Calculated properties

Q: What does DFT (r2SCAN) give for ZrPd6Zn5 [Cmmm]?
A: The density of electronic states at ε_F is 0.28 per eV per atom.

Task: estimate the DFT (r2SCAN) result for CaY2Cu4Ga2 [#12].
Answer: density of electronic states at ε_F 0.52 per eV per atom

Task: estimate the DFT (r2SCAN) result for Sr2Ir2GaSi [#99].
Answer: density of electronic states at ε_F 0.47 per eV per atom

Task: estimate the DFT (r2SCAN) result for PuNi3-type PrNi3.
Answer: density of electronic states at ε_F 0.75 per eV per atom

Task: estimate the DFT (r2SCAN) result for Hf4AlGeN2 [#187].
Answer: density of electronic states at ε_F 0.33 per eV per atom

Task: estimate the r2SCAN+rVV10 result for La6Ge2PS3 [#12].
Answer: density of electronic states at ε_F 0.22 per eV per atom

Task: estimate the DFT (r2SCAN) result for Ba2Ir2Ga5 [P4/mmm].
Answer: density of electronic states at ε_F 0.55 per eV per atom

Q: What does DFT (r2SCAN) give for V3MnRh4 [Pmc21]?
A: The density of electronic states at ε_F is 0.64 per eV per atom.